When Rb2MoBr5I (I4mm) is calculated with LDA, the net spin moment is 0.22 μ_B/atom. We ran PET-OMat-S (machine-learned potential) on Cd4SeTe3 (Pm) and found that its lowest zone-centre optic mode frequency (negative when imaginary) is 28.73 cm⁻¹. We ran r²SCAN+rVV10 on hexagonal RhTe(10-11) on InSe(0001) [P-6m2] and found that its shortest interatomic distance across the interface is 3.09 angstrom and its interfacial dipole shift is 0.14 eV. We ran r2SCAN on CaY2Au6 (P6/mmm) and found that its formation energy per atom is -0.79 eV per atom. We ran r²SCAN+rVV10 on Rb5CuP2 (P6_3/mmc) and found that its electron effective mass in the ab plane is 0.36 m_0 and its effective mass of electrons along the crystallographic c axis is 0.23 m_0. We ran r²SCAN+rVV10 on cubic Pt(111) on rhombohedral Al4C3(0001) and found that its shortest interatomic distance across the interface is 2.21 angstrom and its interfacial dipole shift is 2.21 eV. We ran r2SCAN on Cu3Ag (Pmmm) and found that its real part of the dielectric function at 633 nm is -11 and its dielectric loss factor ε″ at 633 nm wavelength is 6.3. When D019 MoCo3 is calculated with r2SCAN, the lowest zone-centre optic mode frequency (negative when imaginary) is 130.3 cm⁻¹.